Computed values

PET-MAD-S 1.6 (machine-learned potential) run on VSn [Cmmm] finished: conventional cell volume (12 atoms) = 237.4 Å³
DFT (LDA) run on Hf2ZrMo3N6 [P-62m] finished: unit cell volume (Z = 1) = 127.1 Å³
r2SCAN+U run on Mg3Mn5O4(BO3)4 [P1] finished: unit cell volume = 277.2 Å³, number of atoms in the cell = 28
DFT-r2SCAN run on CuAsF6 [R-3] finished: cell volume (hexagonal axes) = 309.8 Å³, number of atoms in the cell = 24
r2SCAN+rVV10 run on Lu7Pd2Te2 [Imm2] finished: conventional cell volume = 550.7 Å³, number of formula units Z = 2
optB86b-vdW run on IrSn2 [Fm-3m] finished: cell volume V (12 atoms) = 261.2 Å³
DFT-r2SCAN run on MgAu4In [Cmmm] finished: volume of the unit cell = 219.5 Å³, number of formula units Z = 2
DFT-PBE run on SmBiW2O9 [Pnma] finished: unit cell volume = 760.2 Å³, number of atoms in the cell = 52, volume per atom = 14.62 Å³